## Ac$_{3}$WO$_{7}$ in Cmcm
r²SCAN+U results
tungsten electric field gradient (V$_{zz}$): -22.7 ×10²¹ V/m²
η$_{Q}$(W): 0.40

## NaLiAl2Te4 in I-42m
r²SCAN+rVV10 results
formation energy: -0.8 eV per atom

## YCuSe2 in P3m1
r2SCAN results
remark: without LO-TO splitting
highest phonon wavenumber at q = 0 (without LO–TO splitting): 221 1/cm

## Ag3Ni4ScO12 in Im-3
r²SCAN+DMFT at 600 K, paramagnetic results
largest single-axis instantaneous local moment from dynamical mean-field theory: 1.33 μB
maximum persistent local moment μ$_{loc}$ (one Cartesian component, paramagnetic DMFT): 0.53 μB
DMFT spectral gap in the paramagnetic state: 0.0 eV